Within rigid-ion Morse (force field), ordered Mg0.5Zn0.5Ge2O5 in Amm2, orthorhombic is found to have a unit cell volume of 342.3 Å³ and a number of atoms in the cell of 32. Within TM, Heusler Rh2CuSn in Fm-3m is found to have a unit cell volume (16 atoms) of 231.5 Å³. Within DFT-PBEsol, Pb4SnSe4Te in R3m, rhombohedral is found to have a unit cell volume (hexagonal axes, Z = 3) of 867.1 Å³. Within DFT (r2SCAN), Pm2RuGa3 in P63/mmc is found to have a unit cell volume of 233.8 Å³ and a number of formula units Z of 2. PbHg3Se4 in I-42m, tetragonal was studied in DFT (r2SCAN), where its unit cell volume equals 512.8 Å³ and its number of atoms in the cell equals 16. Within DFT (r2SCAN), WMo2O8 in P-3m1 is found to have a unit cell volume (11 atoms) of 172.3 Å³. YScPdZn in F-43m was studied in DFT (r2SCAN), where its unit cell volume (16 atoms) equals 322.1 Å³. Within r2SCANh, defect chalcopyrite ZnGa2Se4 is found to have a unit cell volume (14 atoms) of 337.8 Å³.